Simulation summary

formula	symmetry	method	heat capacity at constant volume (50 K) [J/(mol K)]	heat capacity at constant volume (100 K) [J/(mol K)]	heat capacity at constant volume (200 K) [J/(mol K)]	heat capacity at constant volume (298 K) [J/(mol K)]	heat capacity at constant volume (600 K) [J/(mol K)]	heat capacity at constant volume (1000 K) [J/(mol K)]	lab value
Rb2PtH4	P42/mnm	r2SCAN	55.3	71.4	88.9	104.3	135.1	154.7	-
C15 CaPd2	Fd-3m, No. 227	r2SCAN	27.6	53.7	68.4	71.7	74.1	74.4	-
MnB (manganese monoboride)	Cmcm, No. 63	r2SCAN	1.4	9.6	25.4	35.0	45.2	48.0	MnB (orthorhombic, Pnma): heat capacity = 35.8 J/(mol K) (298.15 K)
Ba8V7O22	C2/m, No. 12	r2SCAN+U	181	388	622	740	862	899	-
Ba3Sc4O9	R-3	r2SCAN	62	152	272	328	378	390	-
Zn3Te2Se	Cc, No. 9	r2SCAN+rVV10	57.6	106.8	136.2	143.4	148.2	148.8	-
AgMgIrF6	P-31c, No. 163	r2SCAN	46.8	95.4	158.4	188.1	214.2	220.5	-
YGe	Pnma, No. 62	r2SCAN	14.8	34.4	45.2	47.6	49.4	49.6	-
X1-yttrium orthosilicate (Y2SiO5)	-	r2SCAN	18.4	57.6	113.6	144.0	180.0	192.0	-
Bi2In4S9	P-3c1, No. 165	r2SCAN	118	234	324	350	368	372	-
Y2CuB4O10	P21/c, No. 14	r2SCAN	20	75	175	250	359	398	-
Mg30NiFeO32	P4/mmm	r2SCAN+U	32	269	864	1178	1472	1549	-
CH5B9Br5Cs	P4/nmm, No. 129	r2SCAN+rVV10	105	149	218	286	407	462	-
GdFeO3-type SRO (SrRuO3)	-	r2SCAN	16.0	46.0	84.5	102.0	118.0	122.0	-
CaCu3Ga2Sb2O12	Pn-3, No. 201	r2SCAN	40	146	298	378	462	484	-
K2NiF4-type Cs2CdCl4	I4/mmm	r2SCAN+rVV10	93.8	140.0	163.8	169.4	173.6	174.3	-